Calculated properties

## CuPd4Se8 (F-43m)
DFT-r2SCAN results
mean atomic volume: 21.7 Å³/atom

## Li3BC2 (C2/m)
DFT-r2SCAN results
reflectance contrast between polarisations at 633 nm: 74 points

## RuIr6Ga (P4/mmm, tetragonal)
r2SCAN+D3(BJ)+SOC results
density of states N(E) averaged over approximately E_F ± 0.4 eV: 0.668 states/eV per atom

## zinc-blende GaAs (F-43m), In on Ga's site next to O on As's site
DFT-HSE06 results
remark: the host may rearrange around O_As(-1)
E_bind (positive = bound) for In_Ga^0 + O_As^- ⇌ (In_Ga-O_As)^-: 0.54 eV

## Y3IrAl3SnGe (P-6)
DFT-r2SCAN results
main component V_zz of the EFG tensor at Sn: -14.7 ×10²¹ V/m²
η of the EFG at Sn: 0.00
main component V_zz of the EFG tensor at Ge: -9.99 ×10²¹ V/m²
η of the EFG at Ge: 0.00
absolute value of the nuclear quadrupole coupling constant of germanium: 47.4 MHz
highest NQR transition frequency for Ge: 7.89 MHz

## rock-salt HgO (Fm-3m)
WC results
remark: doubtful: it includes the strain energy of another functional's geometry
energy per atom referenced to the Pnma structure: 140.1 meV per atom

## La6Mg23Se (Fm-3m, cubic)
DFT-r2SCAN results
main component V_zz of the EFG tensor at La: 3.23 ×10²¹ V/m²
η of the EFG at La: 0.00
absolute value of the nuclear quadrupole coupling constant of lanthanum: 16.1 MHz
highest NQR transition frequency for La: 3.45 MHz
main component V_zz of the EFG tensor at Se: 0.00 ×10²¹ V/m²

## Rb2MnTe2 (Ibam, orthorhombic)
r2SCAN+rVV10 results
highest lattice vibrational frequency: 201 cm⁻¹
highest LO phonon frequency at Γ: 201 cm⁻¹
average phonon frequency: 92 cm⁻¹
Debye characteristic temperature from the first moment of the phonon spectrum: 177 K
largest phonon band gap: 29 cm⁻¹
energy of zero-point lattice vibrations: 17.2 meV per atom

## Sr5Nb4O15 (P-3m1, trigonal)
DFT-r2SCAN results
E_form: -3.20 eV/atom

## Li4NCl (R-3m, rhombohedral), CB electrons
r2SCAN+SOC results
Seebeck coefficient at 600 K and a carrier concentration of 1e+18 cm⁻³: -578 μV/K
Seebeck coefficient at 600 K and a carrier concentration of 1e+19 cm⁻³: -381 μV/K
Seebeck coefficient at 600 K and a carrier concentration of 1e+20 cm⁻³: -193 μV/K
Seebeck coefficient at 600 K and a carrier concentration of 1e+21 cm⁻³: -66 μV/K

## MnFeAu4Zn2 (P4/mmm)
MACE-MPA-0 (machine-learned potential) results
MnAu2Zn–FeAu2Zn mixing energy (Fm-3m endmembers as reference): -10.54 meV per atom

## Na6Be8O11 (P-1, triclinic)
DFT-r2SCAN results
Fröhlich coupling constant α for electrons: 4.02
stabilisation energy of the electron polaron: 218 meV
electron effective mass including polaronic renormalisation: 1.5 m0
Fröhlich α (holes): 10.5
effective longitudinal optical phonon frequency: 51 meV

## pseudowollastonite-type strontium metasilicate, at 300 K
DFT-r2SCAN results
lattice thermal conductivity: 3.0 W m⁻¹ K⁻¹
isotopically pure lattice thermal conductivity: 3.0 W m⁻¹ K⁻¹
lattice thermal conductivity κ_L for 100 nm grains: 2.2 W m⁻¹ K⁻¹
lattice thermal diffusivity (D_lat): 1.5 mm²/s
volumetric heat capacity at constant volume: 1.95 MJ/(m³ K)
heat-capacity-weighted anharmonic phonon linewidth as a percentage of frequency: 2.2

## SrHfSi3O9 (P-6c2), electrons
r2SCAN+SOC results
maximum S²σ/τ at 300 K: 2.9 ×10¹⁰ W/(m K² s)
maximum S²σ/τ at 600 K: 7.8 ×10¹⁰ W/(m K² s)
maximum S²σ/τ at 900 K: 14 ×10¹⁰ W/(m K² s)

## Cu2Mg(PO4)2 (P1), at 300 K
DFT-r2SCAN results
phonon frequency below which 50% of the heat is carried: 62 cm⁻¹
phonon frequency below which 90% of the heat is carried: 175 cm⁻¹

## SrCaMgSbP (Cmc21, orthorhombic)
DFT-r2SCAN results
remark: signs depend on the cell's orientation
SHG tensor component d33: -8.74 pm/V
SHG tensor component d32: 8.15 pm/V
SHG tensor component d31: -7.61 pm/V

## SrCr4Se8 (R-3m)
r2SCAN+rVV10 results
avg. on-site spring constant k of Sr: 62 N/m
avg. on-site spring constant k of Cr: 133 N/m
avg. on-site spring constant k of Se: 111 N/m

## LiCaVF6 (P312)
r2SCAN+U results
E_form: -3.56 eV/atom

## rhombohedral barium metatitanate, Ni incorporated on the Ba sublattice (Ni_Ba), in the growth that favours it most
r2SCAN with HSE06 band edges results
energy of defect formation with the Fermi level at the gap centre: 1.89 eV

## LaPt2Zn (Pmmn)
DFT-r2SCAN results
density of states at the Fermi level: 0.35 per eV per atom

## Hf2S2SeTe (P3m1)
rVV10 results
remark: without LO-TO splitting
maximum zone-center phonon frequency (no LO-TO splitting): 299 cm⁻¹

## Tl3Ce2SnS6 (C2/m, monoclinic)
r2SCAN+rVV10 results
calculated band gap in the presence of spin-orbit coupling: 0.00 eV

## MgCN2 (P63/mmc), at 300 K
DFT-r2SCAN results
cubic-to-harmonic force ratio in percent at classical thermal displacements: 15

## zinc-blende ZnS (F-43m, cubic)
r2SCAN-L results
E_form: -0.94 eV/atom
experiment: formation enthalpy = -49.2 kcal/mol (zinc blende, 298 K)